First-principles data

LDA predicts that GaAlIn2Se4 (#1) (remark: doubtful: it relaxed to a cell whose proportions differ from the given one's by over 8%) has a cell volume V (8 atoms) of 201.1 Å³ and a volume per atom of 25.14 Å³.
LAK gives KO3Br (#160) a cell volume V (hexagonal axes) of 249.5 Å³, a number of formula units Z of 3 and a volume per atom of 16.64 Å³.
r²SCAN predicts that CaY2HfAs4 (P2/m) has a cell volume V (Z = 1) of 188.2 Å³ and a volume per atom of 23.53 Å³.
MEAM (force field) predicts that Ni3Mn (#166) has a cell volume V (hexagonal axes, 36 atoms) of 407.5 Å³.
MACE-MPA-0 (machine-learned potential) gives AlIn5P4As2 (#8) a cell volume V of 634.7 Å³, a number of formula units Z of 2 and a volume per atom of 26.45 Å³.
rVV10 gives bismuth telluride chloride (#186) a cell volume V (Z = 2) of 202.2 Å³.
SevenNet-0 (machine-learned potential) gives Cr4W4Ta (#139) a cell volume V (18 atoms) of 258.2 Å³ and a volume per atom of 14.34 Å³.
r²SCAN predicts that Cu5Bi2B4O14 (#2) has a cell volume V (25 atoms) of 298.2 Å³.
SevenNet-l3i5 (machine-learned potential) predicts that ZrHf3O8 (#38) has a cell volume V of 273.3 Å³, a number of atoms in the cell of 24 and a volume per atom of 11.39 Å³.
r²SCAN+D3(BJ) predicts that PtHfSSe3 (#156) has a cell volume V of 137.3 Å³ and a number of atoms in the cell of 6.
GGA-PBEsol predicts that beta-titanium has a cell volume V of 32.98 Å³ and a number of atoms in the cell of 2.
GGA-PBEsol gives K2TlCl3 (Immm) a cell volume V (12 atoms) of 367.5 Å³ and a volume per atom of 30.62 Å³.
rVV10 gives Zr4CSb2P (#164) a cell volume V (8 atoms) of 161.2 Å³.
BEEF-vdW gives AgY (#221) a cell volume V of 49.28 Å³ and a number of formula units Z of 1.
HSE predicts that molybdenum diboride (#59) has a cell volume V of 56.19 Å³ and a number of formula units Z of 2.
GGA-PBEsol predicts that gold has a cell volume V of 67.98 Å³ and a number of atoms in the cell of 4.